formula  symmetry  method  remark  result
Ba2Cu3P4  Ibam  r²SCAN+SOC  The undoped crystal's own electrons and holes change the coefficient by 10 μV/K or more up to 10²¹ per cm³ at 300 K, up to 10²¹ at 600 K and up to 10²¹ at 900 K, and the second set's often at heavier doping and lower temperature too. Those values, of which some even have their sign reversed, hang on the overlap, and on giving electrons and holes the same relaxation time. r2SCAN can close a real gap. HSE06 gives these bands no gap  300 K conductivity-to-relaxation-time ratio (undoped) 170 ×10¹⁸ per Ω m s; 600 K conductivity-to-relaxation-time ratio (undoped) 160 ×10¹⁸ per Ω m s; 900 K conductivity-to-relaxation-time ratio (undoped) 160 ×10¹⁸ per Ω m s
SrCuTeF  P4/nmm  r²SCAN+SOC  -  900 K conductivity-to-relaxation-time ratio (undoped) 0.00017 ×10¹⁸ per Ω m s
half-Heusler HfRhSb  -  HSE06+SOC  -  900 K conductivity-to-relaxation-time ratio (undoped) 0.0025 ×10¹⁸ per Ω m s
In3AsSe3  Cm  r²SCAN+SOC  The undoped crystal's own electrons and holes change the coefficient by 10 μV/K or more up to 10¹⁸ per cm³ at 600 K and up to 10¹⁹ at 900 K, and the second set's often at heavier doping and lower temperature too. Those values, of which some even have their sign reversed, hang on the gap, and on giving electrons and holes the same relaxation time. r2SCAN usually makes a gap too narrow. HSE06 gives these bands a gap of 0.91 eV  300 K conductivity-to-relaxation-time ratio (undoped) 0.00030 ×10¹⁸ per Ω m s; 600 K conductivity-to-relaxation-time ratio (undoped) 0.070 ×10¹⁸ per Ω m s; 900 K conductivity-to-relaxation-time ratio (undoped) 0.49 ×10¹⁸ per Ω m s
BaCa2As2  P-3m1  r²SCAN+SOC  -  ratio of a-axis electrical conductivity to relaxation time at 900 K without doping 0.00052 ×10¹⁸ per Ω m s; c-axis electrical conductivity per relaxation time σ/τ of the undoped material at 900 K 0.00033 ×10¹⁸ per Ω m s
RuPS  P21/c  HSE06+SOC  -  600 K conductivity-to-relaxation-time ratio (undoped) 6.1e-05 ×10¹⁸ per Ω m s; 900 K conductivity-to-relaxation-time ratio (undoped) 0.0063 ×10¹⁸ per Ω m s
Ba2Zn2P2O  C2/m  HSE06+SOC  -  900 K conductivity-to-relaxation-time ratio (undoped) 0.00033 ×10¹⁸ per Ω m s
Bi4Te3Se3  Cm  HSE06+SOC  -  smallest principal value of intrinsic σ/τ at 300 K 0.0086 ×10¹⁸ per Ω m s; smallest principal value of intrinsic σ/τ at 600 K 0.20 ×10¹⁸ per Ω m s; smallest principal value of intrinsic σ/τ at 900 K 0.69 ×10¹⁸ per Ω m s
Sc2Rh5GeB2  P4/mbm  HSE06+SOC  -  300 K conductivity-to-relaxation-time ratio (undoped) 200 ×10¹⁸ per Ω m s; 600 K conductivity-to-relaxation-time ratio (undoped) 200 ×10¹⁸ per Ω m s; 900 K conductivity-to-relaxation-time ratio (undoped) 200 ×10¹⁸ per Ω m s
YAlC  Cmcm  HSE06+SOC  -  300 K conductivity-to-relaxation-time ratio (undoped) 170 ×10¹⁸ per Ω m s; 600 K conductivity-to-relaxation-time ratio (undoped) 160 ×10¹⁸ per Ω m s; 900 K conductivity-to-relaxation-time ratio (undoped) 160 ×10¹⁸ per Ω m s
Ge3Si13  P1  HSE06+SOC  -  600 K conductivity-to-relaxation-time ratio (undoped) 0.00036 ×10¹⁸ per Ω m s; 900 K conductivity-to-relaxation-time ratio (undoped) 0.021 ×10¹⁸ per Ω m s
Ba2Ca2Bi2Se  I4/mmm  r²SCAN+SOC  The undoped crystal's own electrons and holes change the coefficient by 10 μV/K or more up to 10¹⁸ per cm³ at 600 K and up to 10¹⁹ at 900 K, and the second set's often at heavier doping and lower temperature too. Those values hang on the gap, and on giving electrons and holes the same relaxation time. r2SCAN usually makes a gap too narrow. HSE06 gives these bands a gap of 0.45 eV  ratio of a-axis electrical conductivity to relaxation time at 300 K without doping 0.0033 ×10¹⁸ per Ω m s; ratio of a-axis electrical conductivity to relaxation time at 600 K without doping 0.21 ×10¹⁸ per Ω m s; ratio of a-axis electrical conductivity to relaxation time at 900 K without doping 1.0 ×10¹⁸ per Ω m s; c-axis electrical conductivity per relaxation time σ/τ of the undoped material at 300 K 0.00054 ×10¹⁸ per Ω m s; c-axis electrical conductivity per relaxation time σ/τ of the undoped material at 600 K 0.046 ×10¹⁸ per Ω m s; c-axis electrical conductivity per relaxation time σ/τ of the undoped material at 900 K 0.24 ×10¹⁸ per Ω m s
Li3TbBi2  P-3m1  r²SCAN+SOC  The undoped crystal's own electrons and holes change the coefficient by 10 μV/K or more up to 10²⁰ per cm³ at 300 K, up to 10²⁰ at 600 K and up to 10²⁰ at 900 K, and the second set's often at heavier doping and lower temperature too. Those values, of which some even have their sign reversed, hang on the overlap, and on giving electrons and holes the same relaxation time. r2SCAN can close a real gap. In the DFT code and without spin-orbit coupling, HSE06 gives these bands a gap of 0.02 eV  300 K conductivity-to-relaxation-time ratio (undoped) 30 ×10¹⁸ per Ω m s; 600 K conductivity-to-relaxation-time ratio (undoped) 33 ×10¹⁸ per Ω m s; 900 K conductivity-to-relaxation-time ratio (undoped) 38 ×10¹⁸ per Ω m s
LaAsP4  P21/m  HSE06+SOC  -  smallest principal value of intrinsic σ/τ at 600 K 0.0074 ×10¹⁸ per Ω m s; smallest principal value of intrinsic σ/τ at 900 K 0.12 ×10¹⁸ per Ω m s
Ag2HgSnS4  I-42m  r²SCAN+SOC  The undoped crystal's own electrons and holes change the coefficient by 10 μV/K or more up to 10¹⁹ per cm³ at 600 K and up to 10²⁰ at 900 K, and the second set's often at heavier doping and lower temperature too. Those values, of which some even have their sign reversed, hang on the gap, and on giving electrons and holes the same relaxation time. r2SCAN usually makes a gap too narrow. HSE06 gives these bands a gap of 0.96 eV  300 K conductivity-to-relaxation-time ratio (undoped) 0.0055 ×10¹⁸ per Ω m s; 600 K conductivity-to-relaxation-time ratio (undoped) 0.25 ×10¹⁸ per Ω m s; 900 K conductivity-to-relaxation-time ratio (undoped) 1.1 ×10¹⁸ per Ω m s
Lu2MgGe2  P4/mbm  r²SCAN+SOC  The undoped crystal's own electrons and holes change the coefficient by 10 μV/K or more up to 10²¹ per cm³ at 300 K, up to 10²¹ at 600 K and up to 10²¹ at 900 K, and the second set's often at heavier doping and lower temperature too. Those values hang on the overlap, and on giving electrons and holes the same relaxation time. r2SCAN can close a real gap. HSE06 gives these bands no gap  ratio of a-axis electrical conductivity to relaxation time at 300 K without doping 130 ×10¹⁸ per Ω m s; ratio of a-axis electrical conductivity to relaxation time at 600 K without doping 130 ×10¹⁸ per Ω m s; ratio of a-axis electrical conductivity to relaxation time at 900 K without doping 130 ×10¹⁸ per Ω m s; c-axis electrical conductivity per relaxation time σ/τ of the undoped material at 300 K 250 ×10¹⁸ per Ω m s; c-axis electrical conductivity per relaxation time σ/τ of the undoped material at 600 K 250 ×10¹⁸ per Ω m s; c-axis electrical conductivity per relaxation time σ/τ of the undoped material at 900 K 250 ×10¹⁸ per Ω m s
Zr3Pd4Bi2Sb2  I-42m  HSE06+SOC  -  ratio of a-axis electrical conductivity to relaxation time at 600 K without doping 0.0028 ×10¹⁸ per Ω m s; ratio of a-axis electrical conductivity to relaxation time at 900 K without doping 0.079 ×10¹⁸ per Ω m s; c-axis electrical conductivity per relaxation time σ/τ of the undoped material at 600 K 0.0038 ×10¹⁸ per Ω m s; c-axis electrical conductivity per relaxation time σ/τ of the undoped material at 900 K 0.10 ×10¹⁸ per Ω m s
copper gallium selenide (CuGaSe2)  P3m1  r²SCAN+SOC  The undoped crystal's own electrons and holes change the coefficient by 10 μV/K or more up to 10²⁰ per cm³ at 300 K, up to 10²¹ at 600 K and up to 10²¹ at 900 K, and the second set's often at heavier doping and lower temperature too. Those values, of which some even have their sign reversed, hang on the overlap, and on giving electrons and holes the same relaxation time. r2SCAN can close a real gap. HSE06 gives these bands no gap  300 K conductivity-to-relaxation-time ratio (undoped) 20 ×10¹⁸ per Ω m s; 600 K conductivity-to-relaxation-time ratio (undoped) 25 ×10¹⁸ per Ω m s; 900 K conductivity-to-relaxation-time ratio (undoped) 31 ×10¹⁸ per Ω m s
Sr5Sn3  I4/mcm  HSE06+SOC  -  ratio of a-axis electrical conductivity to relaxation time at 300 K without doping 4.9 ×10¹⁸ per Ω m s; ratio of a-axis electrical conductivity to relaxation time at 600 K without doping 9.2 ×10¹⁸ per Ω m s; ratio of a-axis electrical conductivity to relaxation time at 900 K without doping 15 ×10¹⁸ per Ω m s; c-axis electrical conductivity per relaxation time σ/τ of the undoped material at 300 K 6.7 ×10¹⁸ per Ω m s